Simulation summary

Compound  Symmetry  Theory  Result
platinum gold selenide Pt4AuSe8  F-43m  r2SCAN  states at Fermi level with spin-orbit coupling 0.42 per eV per atom
V13W3  Amm2  r2SCAN  states at Fermi level with spin-orbit coupling 1.41 per eV per atom; cohesive energy with spin-orbit coupling 5.21 eV/atom
Y-Co-Os compound Y2CoOs3  R-3m  r2SCAN  states at Fermi level with spin-orbit coupling 0.66 per eV per atom; cohesive energy with spin-orbit coupling 6.32 eV/atom
barium platinum boride BaPt2B  Ima2  r2SCAN  states at Fermi level with spin-orbit coupling 0.47 per eV per atom
MgPtAgIn  F-43m  r2SCAN  states at Fermi level with spin-orbit coupling 0.28 per eV per atom
Hf-Pd-Zn compound HfPdZn  Cmcm  r2SCAN  states at Fermi level with spin-orbit coupling 0.45 per eV per atom
hafnium tantalum nitride HfTaN  C2/m  r2SCAN  states at Fermi level with spin-orbit coupling 0.18 per eV per atom; cohesive energy with spin-orbit coupling 7.32 eV/atom
strontium palladium platinum antimonide Sr2Pd4PtSb3  P-4m2  r2SCAN  states at Fermi level with spin-orbit coupling 0.54 per eV per atom
lanthanum aluminum antimonide La6AlSb2  P-62m  r2SCAN+rVV10  states at Fermi level with spin-orbit coupling 0.47 per eV per atom
Sc2TaGe2  P4/mbm  r2SCAN  states at Fermi level with spin-orbit coupling 0.35 per eV per atom
Zr-Ru-Bi compound Zr6RuBi2  P-62m  r2SCAN  states at Fermi level with spin-orbit coupling 0.90 per eV per atom
Zr5InSn3  P63/mcm  r2SCAN  states at Fermi level with spin-orbit coupling 0.61 per eV per atom
calcium yttrium hafnium phosphide Ca2YHfP4  P2/m  r2SCAN  states at Fermi level with spin-orbit coupling 0.34 per eV per atom; cohesive energy with spin-orbit coupling 4.91 eV/atom
Ti2VCoIr2Al2  P-4m2  r2SCAN  states at Fermi level with spin-orbit coupling 0.15 per eV per atom; cohesive energy with spin-orbit coupling 5.69 eV/atom
copper cobalt telluride Cu2CoTe3  C2/m  r2SCAN  states at Fermi level with spin-orbit coupling 0.38 per eV per atom
V-Fe-Pt compound V2FePt9  P4/mmm  r2SCAN  states at Fermi level with spin-orbit coupling 0.72 per eV per atom; cohesive energy with spin-orbit coupling 5.45 eV/atom